Simulation summary

Q: What does r2SCAN meta-GGA give for Ba$_{3}$Pt$_{7}$In$_{2}$ (R-3m)?
A: The average Ba Bader charge is 1.27 e, the average Pt Bader charge is -0.73 e and the average In Bader charge is 0.66 e.

Task: estimate the r2SCAN meta-GGA result for Ag$_{8}$SiS$_{6}$ (Pmn2$_{1}$).
Answer: average Ag Bader charge 0.39 e, average Si Bader charge 2.66 e and average S Bader charge -0.96 e

Task: estimate the r2SCAN meta-GGA result for SrMgIn2Ga2 (P-3m1).
Answer: average Sr Bader charge 1.34 e, average Mg Bader charge 1.43 e, average In Bader charge -0.62 e and average Ga Bader charge -0.77 e

Q: What does r2SCAN meta-GGA give for Sc6Zn5Ge (Cmmm)?
A: The average Sc Bader charge is 1.43 e, the average Zn Bader charge is -1.34 e and the average Ge Bader charge is -1.89 e.

Q: What does r2SCAN meta-GGA give for PdPtAu (P3m1)?
A: The average Pd Bader charge is 0.09 e, the average Pt Bader charge is -0.08 e and the average Au Bader charge is 0.00 e.

Q: What does r²SCAN+rVV10 give for Sr$_{2}$Pd$_{3}$AuBi$_{4}$ (P-4m2)?
A: The average Sr Bader charge is 1.44 e, the average Pd Bader charge is -0.69 e, the average Au Bader charge is -0.74 e and the average Bi Bader charge is -0.02 e.

Q: What does r²SCAN+rVV10 give for AgCuIn2Te2Se2 (C2)?
A: The average Ag Bader charge is 0.22 e, the average Cu Bader charge is 0.33 e, the average In Bader charge is 0.96 e, the average Te Bader charge is -0.49 e and the average Se Bader charge is -0.75 e.

Task: estimate the r²SCAN+rVV10 result for Y5CoBi2 (Pnma).
Answer: average Y Bader charge 1.33 e, average Co Bader charge -2.71 e and average Bi Bader charge -1.98 e

Q: What does r2SCAN meta-GGA give for AuNbSe$_{2}$ (P6$_{3}$/mmc)?
A: The average Au Bader charge is 0.06 e, the average Nb Bader charge is 1.36 e and the average Se Bader charge is -0.71 e.

Q: What does r2SCAN meta-GGA give for Mg$_{5}$NiAg (P4/mmm)?
A: The average Mg Bader charge is 1.39 e, the average Ni Bader charge is -4.13 e and the average Ag Bader charge is -2.84 e.

Task: estimate the r2SCAN meta-GGA result for MgNi$_{5}$Al$_{6}$ (Cmmm).
Answer: average Mg Bader charge 1.56 e, average Ni Bader charge -2.07 e and average Al Bader charge 1.47 e

Task: estimate the r2SCAN meta-GGA result for Rb$_{2}$H$_{2}$Cl$_{3}$F (Fmm2).
Answer: average Rb Bader charge 0.88 e, average H Bader charge 0.56 e, average Cl Bader charge -0.69 e and average F Bader charge -0.80 e

Q: What does r²SCAN+rVV10 give for Rb$_{2}$Li$_{2}$P$_{2}$Se$_{6}$ (C2/m)?
A: The average Rb Bader charge is 0.83 e, the average Li Bader charge is 0.88 e, the average P Bader charge is 0.41 e and the average Se Bader charge is -0.71 e.

Q: What does r2SCAN meta-GGA give for Ni$_{5}$Pd (Pmmn)?
A: The average Ni Bader charge is 0.08 e and the average Pd Bader charge is -0.39 e.

Q: What does r2SCAN meta-GGA give for Pd$_{2}$PtAg$_{5}$ (Immm)?
A: The average Pd Bader charge is -0.13 e, the average Pt Bader charge is -0.32 e and the average Ag Bader charge is 0.12 e.

Task: estimate the r²SCAN+rVV10 result for NaB3H8 (Pmmn).
Answer: average Na Bader charge 0.90 e, average B Bader charge 1.40 e and average H Bader charge -0.64 e

Q: What does r2SCAN meta-GGA give for Cr$_{2}$NiPt$_{6}$ (Fmmm)?
A: The average Cr Bader charge is 1.13 e, the average Ni Bader charge is 0.37 e and the average Pt Bader charge is -0.44 e.

Q: What does r2SCAN meta-GGA give for TiCoAl$_{2}$ (Cmcm)?
A: The average Ti Bader charge is 1.31 e, the average Co Bader charge is -3.57 e and the average Al Bader charge is 1.13 e.

Task: estimate the r²SCAN+rVV10 result for C$_{10}$H$_{12}$CdN$_{10}$O$_{12}$ (P-1).
Answer: average Cd Bader charge 1.44 e, average C Bader charge 1.01 e, average O Bader charge -0.91 e, average N Bader charge -0.69 e and average H Bader charge 0.52 e

Q: What does r²SCAN+rVV10 give for C$_{2}$H$_{12}$F$_{6}$N$_{6}$Zr (P-1)?
A: The average Zr Bader charge is 2.87 e, the average C Bader charge is 1.84 e, the average N Bader charge is -1.31 e, the average H Bader charge is 0.50 e and the average F Bader charge is -0.77 e.

Task: estimate the r²SCAN+U result for Sr$_{3}$LaCo$_{2}$Ta$_{2}$O$_{12}$ (Pm).
Answer: average Sr Bader charge 1.63 e, average La Bader charge 2.17 e, average Co Bader charge 1.59 e, average Ta Bader charge 2.95 e and average O Bader charge -1.34 e

Q: What does r2SCAN meta-GGA give for LuRhO$_{3}$ perovskite?
A: The average Lu Bader charge is 2.22 e, the average Rh Bader charge is 1.31 e and the average O Bader charge is -1.17 e.

Task: estimate the r2SCAN meta-GGA result for NbFe$_{2}$ (Fd-3m).
Answer: average Nb Bader charge 0.82 e and average Fe Bader charge -0.41 e

Task: estimate the r2SCAN meta-GGA result for pyrochlore Nd$_{2}$Sn$_{2}$O$_{7}$.
Answer: average Nd Bader charge 2.24 e, average Sn Bader charge 2.57 e and average O Bader charge -1.37 e